DFT results

HSE06 run on LuCuSn2 (P4/nmm) finished: calculated VBM–CBM gap = 0.00 eV
RPA+ on r2SCAN's orbitals run on wurtzite GaN, As_i migration, q=+3 (remark: this method missed its lab check) finished: migration barrier in the (0 0 1) plane = 1.08 eV
r2SCAN run on Heusler ScPd2In finished: density of states within about 0.2 eV of the Fermi energy = 0.469 states/eV per atom, average band velocity magnitude at EF = 6.788 10⁵ m/s
r2SCAN run on monoclinic Mg3AuBi intermetallic (P21/m) finished: average atomic basin volume of magnesium from Bader analysis = 8.0 Å3, average atomic basin volume of gold from Bader analysis = 37.5 Å3, average atomic basin volume of bismuth from Bader analysis = 55.1 Å3
r2SCAN run on monoclinic CoNiSi2 (cobalt nickel silicide) (P21), (001)-oriented surface, slab thickness = 4.4 Å finished: average nearest-neighbor distance ⟨dNN⟩ = 2.264 angstrom, film thickness (nucleus to nucleus) = 2.800 angstrom, min. internuclear distance = 2.244 angstrom
r2SCAN+U shifted to the HSE06 gap run on trigonal BiMnPaO6 (bismuth manganese protactinium oxide) (P312) finished: calculated E_onset − Eg = 0.32 eV, photon energy hν at the 10 per micron onset of direct absorption = 3.16 eV, direct contribution to the absorption coefficient at 589 nm = 2.4 per μm, limiting efficiency of a 0.5-micrometre-thick solar cell based on the direct absorption spectrum = 17.8 %
r2SCAN+D3(BJ) run on orthorhombic AgC6F5 (Cmcm) finished: me* = 1.41 mₑ
r2SCAN run on orthorhombic Y2RhAuIn4 intermetallic (Amm2) finished: NN Rh–In separation = 2.73 angstrom, NN Au–In separation = 2.80 angstrom, NN Y–Rh separation = 2.98 angstrom, NN Y–Au separation = 3.05 angstrom